DFT results

r2SCAN+rVV10 predicts that BaSb in P-62m (at 300 K) has a lattice thermal conductivity of 2.2 W/(m K), an isotopically pure lattice thermal conductivity of 2.2 W/(m K), a lattice thermal conductivity in 100 nm grains of 1.5 W/(m K), a lattice thermal diffusivity of 2.3 mm²/s, an isochoric heat capacity of 0.95 MJ/(m³ K) and a heat capacity weighted anharmonic linewidth percent of frequency of 1.6.
r2SCAN gives orthorhombic Mg1 O2 Sr1 in Pnma (at 300 K) a lattice thermal conductivity of 6.9 W/(m K), an isotopically pure lattice thermal conductivity of 7.0 W/(m K), a lattice thermal conductivity in 100 nm grains of 5.3 W/(m K), a lattice thermal diffusivity of 2.8 mm²/s, an isochoric heat capacity of 2.43 MJ/(m³ K) and a heat capacity weighted anharmonic linewidth percent of frequency of 1.8.
r2SCAN gives orthorhombic Cu1 Hf1 S4 Y1 in Imma (at 300 K) a lattice thermal conductivity (a) of 3.0 W/(m K), a lattice thermal conductivity (b) of 2.1 W/(m K) and a lattice thermal conductivity (c) of 2.2 W/(m K).
r2SCAN+U predicts that orthorhombic Mn1 O4 V1 in Imma (at 300 K) has a lattice thermal conductivity (a) of 18 W/(m K), a lattice thermal conductivity (b) of 15 W/(m K) and a lattice thermal conductivity (c) of 4.6 W/(m K).
r2SCAN+U gives Ba2La2CoTe2O12 in R-3 (at 300 K) a lattice thermal conductivity (a) of 2.6 W/(m K), a lattice thermal conductivity (b) of 2.6 W/(m K) and a lattice thermal conductivity (c) of 2.2 W/(m K).
r2SCAN predicts that orthorhombic Ag2 Ba1 S4 Sn1 in I222 (at 300 K) has a lattice thermal conductivity of 0.68 W/(m K), an isotopically pure lattice thermal conductivity of 0.68 W/(m K), a lattice thermal conductivity in 100 nm grains of 0.53 W/(m K), a lattice thermal diffusivity of 0.44 mm²/s, an isochoric heat capacity of 1.53 MJ/(m³ K) and a heat capacity weighted anharmonic linewidth percent of frequency of 6.8.
r2SCAN predicts that tetragonal Al1 Ni2 Sb1 Ti2 in I-42d (at 300 K) has a lattice thermal conductivity of 13 W/(m K), an isotopically pure lattice thermal conductivity of 13 W/(m K), a lattice thermal conductivity in 100 nm grains of 6.8 W/(m K), a lattice thermal diffusivity of 5.6 mm²/s, an isochoric heat capacity of 2.30 MJ/(m³ K) and a heat capacity weighted anharmonic linewidth percent of frequency of 0.48.
r2SCAN+U predicts that Ba3HfV2O9 in C2 (at 300 K) has a lattice thermal conductivity (a) of 5.0 W/(m K), a lattice thermal conductivity (b) of 5.1 W/(m K) and a lattice thermal conductivity (c) of 5.0 W/(m K).
r2SCAN predicts that rhombohedral Ho1 O6 Rh1 Sr3 in R-3c (at 600 K) has a lattice thermal conductivity of 2.8 W/(m K), an isotopically pure lattice thermal conductivity of 2.8 W/(m K), a lattice thermal conductivity in 100 nm grains of 2.3 W/(m K), a lattice thermal diffusivity of 1.0 mm²/s, an isochoric heat capacity of 2.79 MJ/(m³ K) and a heat capacity weighted anharmonic linewidth percent of frequency of 3.9.
r2SCAN gives tetragonal Al2 Se1 Si1 in I-42d (at 600 K) a lattice thermal conductivity (a) of 8.3 W/(m K), a lattice thermal conductivity (b) of 8.3 W/(m K) and a lattice thermal conductivity (c) of 7.9 W/(m K).
r2SCAN predicts that cubic Ba2 Mg1 Mo1 O6 in Fm-3m (at 600 K) has a lattice thermal conductivity of 3.5 W/(m K), an isotopically pure lattice thermal conductivity of 3.6 W/(m K), a lattice thermal conductivity in 100 nm grains of 2.8 W/(m K), a lattice thermal diffusivity of 1.2 mm²/s, an isochoric heat capacity of 2.93 MJ/(m³ K) and a heat capacity weighted anharmonic linewidth percent of frequency of 4.2.
r2SCAN predicts that orthorhombic ordered Mg₀.₅Cd₀.₅S in Pna2₁ (at 300 K) has a lattice thermal conductivity (a) of 6.7 W/(m K), a lattice thermal conductivity (b) of 7.0 W/(m K) and a lattice thermal conductivity (c) of 7.2 W/(m K).
r2SCAN gives fergusonite thulium niobate (at 600 K) a lattice thermal conductivity (a) of 3.0 W/(m K), a lattice thermal conductivity (b) of 2.4 W/(m K) and a lattice thermal conductivity (c) of 3.0 W/(m K).
r2SCAN predicts that monoclinic Ge2 Na2 S6 Zn1 in Cc (at 300 K) has a lattice thermal conductivity of 0.69 W/(m K), an isotopically pure lattice thermal conductivity of 0.70 W/(m K), a lattice thermal conductivity in 100 nm grains of 0.60 W/(m K), a lattice thermal diffusivity of 0.43 mm²/s, an isochoric heat capacity of 1.60 MJ/(m³ K) and a heat capacity weighted anharmonic linewidth percent of frequency of 5.7.
r2SCAN gives Lu2Hf2O7 in C2/m (at 300 K) a lattice thermal conductivity of 4.3 W/(m K), an isotopically pure lattice thermal conductivity of 4.3 W/(m K), a lattice thermal conductivity in 100 nm grains of 3.1 W/(m K), a lattice thermal diffusivity of 2.1 mm²/s, an isochoric heat capacity of 2.10 MJ/(m³ K) and a heat capacity weighted anharmonic linewidth percent of frequency of 4.1.
r2SCAN predicts that orthorhombic Cr1 La1 S3 in Pnma (at 600 K) has a lattice thermal conductivity (a) of 1.7 W/(m K), a lattice thermal conductivity (b) of 3.8 W/(m K) and a lattice thermal conductivity (c) of 1.9 W/(m K).
r2SCAN predicts that tetragonal ytterbium arsenate (YbAsO₄) in I4₁/amd (at 600 K) has a lattice thermal conductivity (a) of 4.1 W/(m K), a lattice thermal conductivity (b) of 4.1 W/(m K) and a lattice thermal conductivity (c) of 5.1 W/(m K).
r2SCAN+rVV10 predicts that tetragonal ordered Ba₀.₂₅Sr₀.₇₅S in P4/mmm (at 600 K) has a lattice thermal conductivity (a) of 3.5 W/(m K), a lattice thermal conductivity (b) of 3.5 W/(m K) and a lattice thermal conductivity (c) of 2.5 W/(m K).
r2SCAN+U gives monoclinic Ba2 F10 Ni3 in C2/m (at 300 K) a lattice thermal conductivity (a) of 1.5 W/(m K), a lattice thermal conductivity (b) of 1.6 W/(m K) and a lattice thermal conductivity (c) of 1.3 W/(m K).
r2SCAN predicts that monoclinic Cu2 Ge4 O13 Sc2 in P2₁/m (at 300 K) has a lattice thermal conductivity (a) of 3.1 W/(m K), a lattice thermal conductivity (b) of 3.1 W/(m K) and a lattice thermal conductivity (c) of 4.6 W/(m K).
r2SCAN gives rhombohedral Na6 O6 W1 in R-3 (at 600 K) a lattice thermal conductivity of 1.9 W/(m K), an isotopically pure lattice thermal conductivity of 1.9 W/(m K), a lattice thermal conductivity in 100 nm grains of 1.7 W/(m K), a lattice thermal diffusivity of 0.63 mm²/s, an isochoric heat capacity of 3.06 MJ/(m³ K) and a heat capacity weighted anharmonic linewidth percent of frequency of 6.6.
r2SCAN gives columbite-type zinc metavanadate (at 300 K) a lattice thermal conductivity (a) of 2.8 W/(m K), a lattice thermal conductivity (b) of 2.3 W/(m K) and a lattice thermal conductivity (c) of 4.3 W/(m K).
r2SCAN+rVV10 predicts that Ba2La2Se5 in Cmce (at 300 K) has a lattice thermal conductivity of 1.3 W/(m K), an isotopically pure lattice thermal conductivity of 1.3 W/(m K), a lattice thermal conductivity in 100 nm grains of 1.1 W/(m K), a lattice thermal diffusivity of 0.98 mm²/s, an isochoric heat capacity of 1.34 MJ/(m³ K) and a heat capacity weighted anharmonic linewidth percent of frequency of 1.9.
r2SCAN gives MgCr2Se4 in Fd-3m (at 600 K) a lattice thermal conductivity of 6.2 W/(m K), an isotopically pure lattice thermal conductivity of 6.3 W/(m K), a lattice thermal conductivity in 100 nm grains of 3.5 W/(m K), a lattice thermal diffusivity of 3.3 mm²/s, an isochoric heat capacity of 1.85 MJ/(m³ K) and a heat capacity weighted anharmonic linewidth percent of frequency of 1.3.